First-principles data

Compound; Symmetry; Functional; Remark; Result
rhombohedral ScN (scandium nitride); R3m, rhombohedral; MACE-MPA-0 (machine-learned potential); -; cell volume (hexagonal axes, 30 atoms) 437.2 Å³
tetragonal Al₂TeSe₄; I4/m, tetragonal; MS-B86bl; -; cell volume (14 atoms) 400.7 Å³
RuNi; R-3m; DFT-PBE; -; "cell volume (hexagonal axes, Z = 3) 74.91 Å³; volume per atom 12.48 Å³"
orthorhombic YNi; Cmcm, orthorhombic; DFT (r2SCAN); -; "cell volume (Z = 4) 160.8 Å³; volume per atom 20.10 Å³"
monoclinic AlGaO₃; Cm, monoclinic; DFT-PBE; -; "cell volume 206.1 Å³; number of formula units Z 4; volume per atom 10.30 Å³"
ZrH2Se; R3m; DFT (r2SCAN); -; "cell volume (hexagonal axes) 148.3 Å³; number of formula units Z 3"
trigonal B₃PSb₂; P3m1, trigonal; DFT-PBEsol; -; cell volume (6 atoms) 94.09 Å³
CaAlBO4; I-4; DFT-PBE; -; cell volume (Z = 2) 159.5 Å³
hexagonal WRe₄OsC₃; P6̄m2, hexagonal; DFT (r2SCAN); -; "cell volume (Z = 2) 208.3 Å³; volume per atom 11.57 Å³"
monoclinic TaNb₃N₄O₄; Cm, monoclinic; DFT (r2SCAN); -; "cell volume 323.8 Å³; number of formula units Z 2; volume per atom 13.49 Å³"
tetradymite (Bi2Te2S); R-3m; r2SCAN+rVV10; -; "cell volume (hexagonal axes) 478.9 Å³; number of atoms in the cell 15"
monoclinic ordered Ba₀.₅Sr₀.₅Mg₂Ti₂O₇; Cm, monoclinic; hybrid DFT (HSE06); -; cell volume (48 atoms) 549.9 Å³
trigonal Mg₂VI₆; P3̄1m, trigonal; r2SCAN+D3(BJ); -; "cell volume 302.7 Å³; number of formula units Z 1"
Au4SnGeSb2; P2/m; DFT (r2SCAN); -; "cell volume 177.2 Å³; number of atoms in the cell 8"
orthorhombic Pb₂Sn₄TeSSe₄; Cmmm, orthorhombic; PET-MAD-S 1.6 (machine-learned potential); -; "cell volume 689.3 Å³; number of formula units Z 2"
trigonal InBP₂; P3m1, trigonal; MACE-MPA-0 (machine-learned potential); -; "cell volume 73.16 Å³; number of atoms in the cell 4; volume per atom 18.29 Å³"
LuY2Co9; R-3m; DFT (r2SCAN); -; "cell volume (hexagonal axes, 36 atoms) 520.7 Å³; volume per atom 14.46 Å³"
Na6CSe; P-6m2; MACE-MPA-0 (machine-learned potential); -; "cell volume 186.7 Å³; number of atoms in the cell 8"
orthorhombic ScMg₃Ag₂; Pmc2₁, orthorhombic; DFT (r2SCAN); -; "cell volume (Z = 2) 242.6 Å³; volume per atom 20.22 Å³"
CaPa2N4; P2/m; DFT (r2SCAN); -; "cell volume (7 atoms) 124.5 Å³; volume per atom 17.78 Å³"
orthorhombic La₃Co₂TlSn₆; Cmmm, orthorhombic; r2SCAN+rVV10; -; "cell volume 588.5 Å³; number of formula units Z 2"
monoclinic Sn₄AsF₄Cl; Cm, monoclinic; vdW-DF2; -; "cell volume (Z = 2) 503.3 Å³; volume per atom 25.16 Å³"
trigonal BaGdZn₂Ge₂; P3̄m1, trigonal; DFT (r2SCAN); -; "cell volume 143.3 Å³; number of atoms in the cell 6"
rhombohedral Nb₂PSe₂; R3̄m, rhombohedral; DFT-PBE; -; "cell volume (hexagonal axes, 15 atoms) 337.5 Å³; volume per atom 22.50 Å³"
monoclinic Cu₃GeO₄; C2/m, monoclinic; DFT (r2SCAN); -; "cell volume (16 atoms) 179.4 Å³; volume per atom 11.21 Å³"
rhombohedral RuVF₆; R3̄, rhombohedral; r2SCAN+rVV10; -; "cell volume (hexagonal axes, Z = 3) 285.1 Å³; volume per atom 11.88 Å³"
rhombohedral InVO₃; R3c, rhombohedral; r2SCAN+U; -; cell volume (hexagonal axes, Z = 6) 340.2 Å³
trigonal Sn₂GeSe₆; P3̄1m, trigonal; PBE+D3(BJ); -; cell volume (9 atoms) 221.8 Å³
monoclinic AgO (silver(II) oxide); C2/c, monoclinic; DFT-PBEsol; doubtful: it relaxed to a cell whose proportions differ from the given one's by over 8%; "cell volume 233.7 Å³; number of formula units Z 8; volume per atom 14.61 Å³"
monoclinic TlPmGeS₄; P2₁/m, monoclinic; r2SCAN+rVV10; -; "cell volume (14 atoms) 351.7 Å³; volume per atom 25.12 Å³"
rhombohedral ordered MgS₀.₆Se₀.₄; R3m, rhombohedral; PET-MAD-S 1.6 (machine-learned potential); -; cell volume (hexagonal axes, 30 atoms) 723.9 Å³
tetragonal thallium monoselenide; -; DFT (r2SCAN); -; "cell volume 470.1 Å³; number of atoms in the cell 16"